rhombohedral SnGe₂C [R3m, no. 160]; AM05; unit cell volume (hexagonal axes, 12 atoms): 233.6 Å³
MnZrO3 [R3c]; PBE+U; unit cell volume (hexagonal axes): 375.9 Å³; number of atoms in the cell: 30
TlSbF6 [R-3]; PBEsol; unit cell volume (hexagonal axes, Z = 3): 389.9 Å³
orthorhombic SiSn [Pmma, no. 51]; PBEsol; unit cell volume: 85.43 Å³; number of atoms in the cell: 4
trigonal CaMgZn₂Al₂ [P3̄m1, no. 164]; SevenNet-0 (machine-learned potential); unit cell volume (6 atoms): 120.8 Å³; volume per atom: 20.13 Å³
Gd2P3N7 [P-421m]; r2SCAN; unit cell volume: 277.9 Å³; number of atoms in the cell: 24
defect chalcopyrite HgGa2S4 [I-4]; r2SCAN; unit cell volume: 320.6 Å³; number of atoms in the cell: 14; volume per atom: 22.90 Å³
rhombohedral CoFe₂TcO₆ [R32, no. 155]; r²SCAN+U; unit cell volume (hexagonal axes, Z = 6): 625.2 Å³
orthorhombic Cs₃AuGe₄ [Pmmn, no. 59]; HSE06; unit cell volume: 598.1 Å³; number of formula units Z: 2
triclinic Cs₄NaPbNS₃ [P1̄, no. 2]; r2SCAN; unit cell volume (Z = 2): 715.2 Å³
monoclinic AlPS₂Se₂ [C2, no. 5]; PET-OMat-S+D3(BJ) (machine-learned potential); unit cell volume: 279.9 Å³; number of atoms in the cell: 12
triclinic Ag₂CdGeTe₃S [P1, no. 1]; HSE06; unit cell volume: 239.4 Å³; number of formula units Z: 1
Zr2BTe [P63/mmc]; r2SCAN; unit cell volume: 155.3 Å³; number of formula units Z: 2
rhombohedral Cd₂AsCl [R3m, no. 160]; PET-OMAD-S (machine-learned potential); unit cell volume (hexagonal axes): 348.2 Å³; number of formula units Z: 3
orthorhombic CsAlSiO₄ [Pnc2, no. 30]; LDA; unit cell volume: 429.2 Å³; number of formula units Z: 4
tetragonal SnZnS₂ [P4̄m2, no. 115]; PET-OMat-S (machine-learned potential); unit cell volume (4 atoms): 105.9 Å³